First-principles data

Ca2CdSr (Cmcm), wavelength: 532, thickness: 10 by PBEsol, for the best-conducting or the mean polarisation (remark: above a zero of ε1 at 3.94 eV that is too damped to count) -> energy of the lowest plasmon for the best-conducting or the mean polarisation 8.22 eV
InPtSr (Pnma) by r²SCAN, for the best-conducting or the mean polarisation (remark: above a zero of ε1 at 6.49 eV that is too damped to count) -> energy of the lowest plasmon for the best-conducting or the mean polarisation 11.51 eV
CaLi2Pd2 (I4/mmm), wavelength: 633, thickness: 10 by PBEsol, for the best-conducting or the mean polarisation -> energy of the lowest plasmon for the best-conducting or the mean polarisation 6.96 eV
Ca3Pt2AuAs3 (P-6m2), wavelength: 633, thickness: 10 by r²SCAN+rVV10, for the best-conducting or the mean polarisation -> energy of the lowest plasmon for the best-conducting or the mean polarisation 13.64 eV
Ag6ClF2 (P-3m1) by r²SCAN+rVV10, for the best-conducting or the mean polarisation -> energy of the lowest plasmon for the best-conducting or the mean polarisation 2.10 eV
Ge2Ni (Cmce) by r²SCAN, for the best-conducting or the mean polarisation (remark: above a zero of ε1 at 1.54 eV that is too damped to count) -> energy of the lowest plasmon for the best-conducting or the mean polarisation 18.43 eV
Ca2Pd (I4/mmm), wavelength: 633, thickness: 10 by PBEsol, for the best-conducting or the mean polarisation -> energy of the lowest plasmon for the best-conducting or the mean polarisation 2.54 eV
CaCuGe (P-6m2) by r²SCAN, for the best-conducting or the mean polarisation -> energy of the lowest plasmon for the best-conducting or the mean polarisation 2.18 eV
Li2NiSi (F-43m) by r²SCAN, for the best-conducting or the mean polarisation -> energy of the lowest plasmon for the best-conducting or the mean polarisation 16.65 eV
CaPb4Sn2Sr (P4/mmm) by r²SCAN, for the best-conducting or the mean polarisation -> energy of the lowest plasmon for the best-conducting or the mean polarisation 12.56 eV
BaBe2PSi (I4mm), wavelength: 800, thickness: 10 by PBEsol, for the best-conducting or the mean polarisation (remark: above a zero of ε1 at 1.69 eV that is too damped to count) -> energy of the lowest plasmon for the best-conducting or the mean polarisation 12.00 eV
In4NbMoS4 (P-6m2) by r²SCAN, for the best-conducting or the mean polarisation -> energy of the lowest plasmon for the best-conducting or the mean polarisation 9.16 eV
P2TeZr3 (R-3m) by r²SCAN, for the best-conducting or the mean polarisation (remark: above a zero of ε1 at 2.44 eV that is too damped to count) -> energy of the lowest plasmon for the best-conducting or the mean polarisation 18.66 eV
Au3Y (Pmmn) by r²SCAN, for the best-conducting or the mean polarisation -> energy of the lowest plasmon for the best-conducting or the mean polarisation 11.84 eV
half-Heusler CuMgSb (F-43m), wavelength: 250, thickness: 10 by PBEsol, for the best-conducting or the mean polarisation (remark: above a zero of ε1 at 0.71 eV that is too damped to count) -> energy of the lowest plasmon for the best-conducting or the mean polarisation 14.44 eV
AcGaO (R-3m) by r²SCAN+rVV10, for the best-conducting or the mean polarisation (remark: above a zero of ε1 at 1.15 eV that is too damped to count) -> energy of the lowest plasmon for the best-conducting or the mean polarisation 9.62 eV
ScCBr (C2/m) by r²SCAN+rVV10, for the best-conducting or the mean polarisation -> energy of the lowest plasmon for the best-conducting or the mean polarisation 2.81 eV
HgInMg2 (I4/mmm) by r²SCAN, for the best-conducting or the mean polarisation -> energy of the lowest plasmon for the best-conducting or the mean polarisation 10.57 eV
CdMg2Sr (Cmcm) by r²SCAN, for the best-conducting or the mean polarisation -> energy of the lowest plasmon for the best-conducting or the mean polarisation 8.89 eV
KNa2Bi3 (Pmmm) by r²SCAN+rVV10, for the best-conducting or the mean polarisation -> energy of the lowest plasmon for the best-conducting or the mean polarisation 3.69 eV
AlMgPd2 (Fm-3m), wavelength: 633, thickness: 10 by PBEsol, for the best-conducting or the mean polarisation -> energy of the lowest plasmon for the best-conducting or the mean polarisation 15.87 eV
LiPd2Ti (P4/mmm) by r²SCAN, for the best-conducting or the mean polarisation (remark: above a zero of ε1 at 1.16 eV that is too damped to count) -> energy of the lowest plasmon for the best-conducting or the mean polarisation 9.86 eV
AlAuLi2 (F-43m) by r²SCAN, for the best-conducting or the mean polarisation -> energy of the lowest plasmon for the best-conducting or the mean polarisation 3.26 eV
Al2LiRu (Fm-3m) by r²SCAN, for the best-conducting or the mean polarisation -> energy of the lowest plasmon for the best-conducting or the mean polarisation 3.82 eV
Li2BaBi2 (I4/mmm), wavelength: 633, thickness: 10 by PBE, for the best-conducting or the mean polarisation -> energy of the lowest plasmon for the best-conducting or the mean polarisation 1.76 eV
ScZrP (Pnma), wavelength: 633, thickness: 10 by PBEsol, for the best-conducting or the mean polarisation (remark: above a zero of ε1 at 0.59 eV that is too damped to count) -> energy of the lowest plasmon for the best-conducting or the mean polarisation 17.40 eV
BaHg2In6 (P4/mmm), wavelength: 633, thickness: 10 by PBEsol, for the best-conducting or the mean polarisation -> energy of the lowest plasmon for the best-conducting or the mean polarisation 10.05 eV
In3Sn2Sr (Cmmm) by r²SCAN, for the best-conducting or the mean polarisation -> energy of the lowest plasmon for the best-conducting or the mean polarisation 11.71 eV
BaBi2Zn (I4/mmm) by r²SCAN+rVV10, for the best-conducting or the mean polarisation -> energy of the lowest plasmon for the best-conducting or the mean polarisation 11.50 eV
PtY2Zn (Fm-3m) by r²SCAN, for the best-conducting or the mean polarisation -> energy of the lowest plasmon for the best-conducting or the mean polarisation 12.11 eV
CuSiY (P6_3/mmc), wavelength: 633, thickness: 10 by r²SCAN, for the best-conducting or the mean polarisation -> energy of the lowest plasmon for the best-conducting or the mean polarisation 15.03 eV
CdPtSr (P-62m), wavelength: 633, thickness: 10 by r²SCAN, for the best-conducting or the mean polarisation -> energy of the lowest plasmon for the best-conducting or the mean polarisation 11.03 eV